First-principles data

According to r²SCAN, TiSc₂N₃ (I4/mmm) has a phonon energy below which half of the resistivity at 77 K lies of 19 meV.

According to r²SCAN, InMg₅Y₆ (Cmmm) has a phonon energy below which half of the resistivity at 77 K lies of 11 meV.

At the PBEsol with spin–orbit coupling level, B19 WIr (Pmma) shows a phonon energy below which half of the resistivity at 77 K lies of 17 meV.

At the r²SCAN level, Nb3B4 (Immm) shows a phonon energy below which half of the resistivity at 77 K lies of 26 meV.

At the PBEsol with spin–orbit coupling level, Sn₃Pd₂NiLa₃ (P6̄2m) shows a phonon energy below which half of the resistivity at 77 K lies of 11 meV.

At the r²SCAN level, marcasite-type RuN₂ shows a phonon energy below which half of the resistivity at 77 K lies of 20 meV.

At the PBEsol with spin–orbit coupling level, RhThSi₃ (I4mm) shows a phonon energy below which half of the resistivity at 77 K lies of 15 meV.

According to r²SCAN, Ir₃YB₂ (P6/mmm) has a phonon energy below which half of the resistivity at 77 K lies of 6.6 meV.

At the r²SCAN level, InTiNi₂ (Fm3̄m) shows a phonon energy below which half of the resistivity at 77 K lies of 7.4 meV.